[HSEsol] monoclinic CsLaP4O12 (P21): lattice parameter along the a axis = 7.217 angstrom, lattice constant b = 9.276 angstrom, unit-cell parameter c = 8.835 angstrom, crystallographic angle β = 99.17 °
[PBEsol] orthorhombic InAl3AsSb3 (Amm2): electron band mass = 0.05 m_e
[PBEsol] cubic Ca2PtPd (Fm-3m): lowest zone-center optical phonon frequency (negative if imaginary) = 70.82 cm^-1
[HSE06] NaPr(SeO4)2 (P-1), interstitial O (remark: 4f levels left out): charge-state transition level (2+/+) referenced to the VBM = 0.47 eV, charge-state transition level (2+/+) under the CBM = 5.31 eV, charge-state transition level (+/0) referenced to the VBM = 2.32 eV, charge-state transition level (+/0) under the CBM = 3.46 eV, charge-state transition level (0/-) referenced to the VBM = 2.66 eV, charge-state transition level (0/-) under the CBM = 3.12 eV
[r2SCAN] orthorhombic Al4SnO7 (Pmn21): rms vibrational amplitude of Al in the a direction at 298 K = 0.076 angstrom, rms displacement of Al along the b axis at 298 K = 0.074 angstrom, rms vibrational amplitude of aluminum in the c direction at 298 K = 0.080 angstrom, rms vibrational amplitude of Sn in the a direction at 298 K = 0.088 angstrom, rms displacement of Sn along the b axis at 298 K = 0.091 angstrom, rms vibrational amplitude of tin in the c direction at 298 K = 0.087 angstrom
[r2SCAN] monoclinic Ba3SrMg2Si4O14 (Cm): m*_h,∥c = 3.2 m_e, hole eff. mass (a direction) = 19 m_e, b-axis hole effective mass = 27 m_e
[PBEsol+SOC] TiTaN (P3m1): phonon energy at which the cumulative resistivity at 77 K reaches 50% of its total = 18 meV
[r2SCAN] tetragonal Mg4Ga2N (I41/amd): atomic volume = 16.1 Å³/atom
[r2SCAN] cubic Mg3Ni6Si2 (Im-3m): atomic volume = 13.3 Å³/atom
[r2SCAN] Ag2GeS3 (Cc): n for E ∥ (θ = 81° from z, φ = 0° from x) = 2.635, refractive index for polarisation parallel to the b-axis = 2.757, n for E ∥ (θ = 9° from z, φ = 180° from x) = 2.774
[r²SCAN+rVV10] monoclinic CH5ClNO3PZn (P21/c): compression modulus = 34 GPa
[r²SCAN+rVV10 with HSE06 band edges] wolframite-type InNbO4 (010)/tetragonal CuInSe2 (101) heterostructure: E_v(InNbO4) - E_v(CuInSe2) = -2.56 eV, E_c(InNbO4) - E_c(CuInSe2) = 1.56 eV
[HSE06] monoclinic Bi3ScTi3O12 (Pc): calculated min. direct gap = 3.88 eV, calculated band-gap energy (incl. SOC) = 3.51 eV, calculated direct band gap with SOC = 3.59 eV
[r²SCAN+rVV10 shifted to the HSE06 gap] monoclinic K2Pb2US6 (C2/m): calculated blueshift of the absorption onset from the bandgap = 0.56 eV, absorption threshold for vertical transitions at α = 10 μm⁻¹ = 2.71 eV, absorption coefficient at 589 nm from direct transitions = 0.023 per μm, η_max of an ideal 0.5 μm thick solar cell (direct transitions only) = 9.7 %
[SevenNet-0 (machine-learned potential)] tetragonal Ba2Ni4Zn3Ga (P-4m2) (remark: without LO-TO splitting): top zone-centre optical mode = 183 cm^-1
[PBEsol+D3(BJ)] Al5PSb4 (I-4), neutral Al vacancy (next to 1 P and 3 Sb), 40-atom cell, from the pure elements (remark: doubtful: it includes the strain energy of another functional's geometry): formation energy E_f = 2.99 eV